formula & symmetry & system & theory & result \\
\hline
Ni3As & Cmcm, No. 63 & - & r²SCAN & imaginary part of the interband dielectric function at 0.5 eV 114; imaginary part of the interband dielectric function at 0.75 eV 65; imaginary part of the interband dielectric function at 1 eV 38; imaginary part of the interband dielectric function at 1.25 eV 33; imaginary part of the interband dielectric function at 1.5 eV 25; imaginary part of the interband dielectric function at 2 eV 19 \\
Ta2PdSi2 & P4/mbm & - & BEEF-vdW & heat of formation -0.45 eV atom⁻¹ \\
RbTlSnS3 & Cmcm, No. 63 & - & r2SCAN+rVV10 & electron effective mass 0.59 mₑ \\
Sc3SnC & Pm-3m, No. 221 & inner-shell 1s electrons of C atoms & HSE & binding energy with respect to EF 281.61 eV \\